DFT results

When MnV5O12 (C2) is calculated with DFT-r2SCAN, the total spin moment is 8.00 μB per formula unit.